Calculations on B5PAs2Sb2 (Imm2, no. 44) with HSE06 yield a unit cell volume (Z = 2) of 295.5 Å³. Calculations on TaNiAl (Cmcm, no. 63) with r2SCAN yield a cell volume V (24 atoms) of 332.2 Å³. Calculations on SrZnGe (P-6m2) with r2SCAN yield a unit cell volume (Z = 1) of 73.98 Å³. With PET-OMAD-S (machine-learned potential), we obtain for ZrTa2Ru (P4mm) a unit cell volume of 69.43 Å³ and a number of atoms in the cell of 4. With r2SCAN, we obtain for AgSbTe (Pnma, no. 62) a unit-cell volume (12 atoms) of 399.2 Å³. With r2SCAN, we obtain for WMo2N3 (Amm2, no. 38) a unit cell volume of 1575 Å³ and a number of atoms in the cell of 144. Calculations on calcium iodide (P-3m1, no. 164) with optB86b-vdW yield a unit cell volume of 119.2 Å³ and a number of atoms in the cell of 3. Calculations on Ti2TaN3 (Immm) with r2SCAN yield a cell volume of 118.7 Å³, a number of formula units Z of 2 and a volume per atom of 9.890 Å³. Calculations on Mn8BC3 (P422, no. 89) with PET-OMat-S (machine-learned potential) yield a volume of the unit cell of 103.6 Å³ and a number of formula units Z of 1. Calculations on Pd6AuIn (C2/m) with r2SCAN yield a unit cell volume of 251.8 Å³, a number of atoms in the cell of 16 and a volume per atom of 15.74 Å³. With PBEsol, we obtain for ZnCdS2 (P-4m2, no. 115) a conventional cell volume of 87.22 Å³ and a number of formula units Z of 1. With HSE06, we obtain for Sc8C4S2TeSe (Imm2, no. 44) a unit cell volume of 518.8 Å³, a number of formula units Z of 2 and a volume per atom of 16.21 Å³.